We ran DFT-r2SCAN on Ti$_{3}$P(001) in #86 (outermost layer Ti (out of TiP), subsurface P (out of TiP) and Ti) and found that its site-projected magnetic moment of the outermost Ti atoms is 0.50 Bohr magnetons.

We ran r²SCAN+U on SrFe(PO$_{4}$)F$_{2}$(001) in #14 (outermost layer O, subsurface O (out of SrPO), F, SrP (out of SrPO) and O$_{2}$F) and found that its site-projected magnetic moment of the outermost Fe atoms is 3.94 Bohr magnetons.

We ran DFT-r2SCAN on the (100) surface of GaCr4S8 in F-43m (ending in 2 S over Cr2S2) and found that its site-projected magnetic moment of the outermost Cr atoms is 2.54 Bohr magnetons.

When MnCo(111) in #221 (outermost layer half a layer of Co, subsurface Mn) is calculated with DFT-r2SCAN, the site-projected magnetic moment of the outermost Co atoms is 1.78 Bohr magnetons and the site-projected magnetic moment of the outermost Mn atoms is 3.63 Bohr magnetons.